Compound  Space group  Method  Result
Sn3S2Se  C2/c  SevenNet-0 (machine-learned potential)  conventional cell volume 628.0 Å³; number of formula units Z 4
C6H4ClNO  P21, #4  r²SCAN+D4  cell volume V (Z = 2) 302.1 Å³
SnTiO4  I-4m2, #119  PBEsol  unit cell volume (12 atoms) 151.8 Å³
LiFeVO4  Cmcm  r²SCAN+U  unit cell volume 308.6 Å³; number of atoms in the cell 28